DFT results

AgCrO2F2 (P21/m, #11) was studied in r2SCAN+U, where its energy above hull equals 95 meV/atom and its density equals 5.11 g/cm³.

Within DFT (r2SCAN), Y5S4 (R-3m, #166) is found to have a permittivity at 633 nm (ε1) of -7.5 and a permittivity at 633 nm (ε2) of 4.9.

Within hybrid DFT (HSE06), W2AlGaS8 (Cm, #8) is found to have a volume of 19.1 Å³/atom.

Within r2SCAN+rVV10, the orthorhombic CuTe(001)/tetragonal Ga2AsP(100) [zincblende (110)] interface is found to have a shortest distance across of 3.40 Å and an interface dipole of -0.459 eV.

Mg2Rh6C (Fm-3m, #225) was studied in rev-vdW-DF2, where its volume equals 13.8 Å³/atom.

Within DFT (r2SCAN), SrRhZn3 (P4/nmm, #129) is found to have a bulk modulus of 62 GPa.

P63mc AlN(10-10) on R-3c Al2O3(01-12) was studied in r2SCAN+rVV10 with HSE06 band edges, where its valence offset (film less substrate) equals 1.44 eV and its conduction offset (film less substrate) equals -1.11 eV.

Within r2SCAN+SOC, Ca2PtSnO6 (P21/c) is found to have a undoped Seebeck coefficient (best conducting, 900 K) of -495 μV/K, a undoped Seebeck coefficient (second, 900 K) of -456 μV/K and a undoped Seebeck coefficient (third, 900 K) of -378 μV/K.

Within r2SCAN+SOC, Ti2Pt2InBi (I-42d, #122) (remark: The undoped crystal's own electrons and holes change the coefficient by 10 μV/K or more up to 10¹⁸ per cm³ at 600 K and up to 10¹⁹ at 900 K, and the second set's often at heavier doping and lower temperature too. Those values hang on the gap, and on giving electrons and holes the same relaxation time) is found to have a undoped conductivity over relaxation time (a, 600 K) of 0.0069 ×10¹⁸ per Ω m s, a undoped conductivity over relaxation time (a, 900 K) of 0.15 ×10¹⁸ per Ω m s, a undoped conductivity over relaxation time (c, 600 K) of 0.0057 ×10¹⁸ per Ω m s and a undoped conductivity over relaxation time (c, 900 K) of 0.12 ×10¹⁸ per Ω m s.

Within DFT (r2SCAN), Cu6AgGa (P-6m2, #187) is found to have an electrons per atom (filled shells, Ga 4p) of 2.9 and a band centre from the Fermi level (filled shells, Ga 4p) of -3.89 eV.

Within r2SCAN+rVV10, Ba2AuTe3 (Cmcm, #63) is found to have a states at Fermi level with spin-orbit coupling of 0.42 per eV per atom.

Within DFT (r2SCAN), Sr2Ir3PtSi4 (P-4m2, #115) is found to have a plasma frequency of 3.83 eV, a rms Fermi velocity of 4.33 ×10⁵ m/s, a resistivity times mean free path of 16.4 ×10⁻¹⁶ Ω m², a lowest plasma frequency of 2.11 eV, a highest plasma frequency of 4.45 eV and a resistivity times mean free path along best axis of 12.6 ×10⁻¹⁶ Ω m².

Within DFT (r2SCAN), Ge replacing Ga adjacent to F replacing N (Ge_Ga–F_N) in gallium nitride (GaN) is found to have a metastable transition level above valence band (+3/+2) of 0.86 eV and a metastable transition level above valence band (+2/+1) of 0.87 eV.

Cs2Mg2SbAs (P4mm) was studied in r2SCAN+rVV10, where its electron mass (in the ab plane) equals 0.29 m_e and its electron mass (along c) equals 1.1 m_e.

Rb2TlNpSe4 (P2/m, #10) was studied in r2SCAN+rVV10, where its electrons per atom (filled shells, Rb 4p) equals 6.0, its band centre from the Fermi level (filled shells, Rb 4p) equals -11.27 eV, its electrons per atom (filled shells, Tl 6s) equals 1.4, its band centre from the Fermi level (filled shells, Tl 6s) equals -5.53 eV, its electrons per atom (filled shells, Tl 6p) equals 1.3 and its electrons per atom (filled shells, Np 6d) equals 2.1.

Zr3Au5 (P4/mmm, #123) was studied in DFT (r2SCAN), where its Curie Weiss temperature equals 83 K.